Mn2NiSn (F-43m); DFT-r2SCAN; misfit strain ε on Co(0001) (optimal simple match with symmetry preserved) 2.2 %